Simulation summary

| Formula | Symmetry | Method | Remark | Result |
|---|---|---|---|---|
| La3BiSe3 | Pm-3m, No. 221 | r²SCAN+rVV10 | - | total magnetic moment 0.00 μB per formula unit |
| CePdGa3 | Cmcm, No. 63 | r²SCAN | - | total magnetization per formula unit 0.00 Bohr magnetons |
| Li5InCl8 | Cmmm | r²SCAN | - | magnetic moment 0.00 μB per formula unit |
| Ti4CoAl7 | Pmmm, No. 47 | WC | not the ground state | magnetic moment 1.28 μB/formula unit |
| NbRuWTe6 | P21 | r²SCAN+rVV10 | - | total spin moment 0.00 μB/formula unit |
| Co(CO3)F | P2/c | r²SCAN+U+rVV10 | - | net moment per formula unit 0.00 μB |
| Fe2GaO4 | Fd-3m | GGA-PBE | - | magnetic moment 9.00 μB/formula unit |
| IrCo7Ni2 | C2/m, No. 12 | PBEsol+SOC | - | M_tot 12.63 μB per formula unit |
| FrKF4 | C2/c | r²SCAN | - | magnetic moment 0.00 μB/formula unit |
| Cu3SnS8 | R-3, No. 148 | r²SCAN+rVV10 | - | net magnetic moment 0.00 μB/formula unit |
| CuAlSnF7 | P1, No. 1 | r²SCAN+rVV10 | the magnetic order is undecided | net magnetic moment 0.07 μB/formula unit |
| X2-Y2SiO5 | C2/c | PBE0 | - | total magnetization per formula unit 0.00 Bohr magnetons |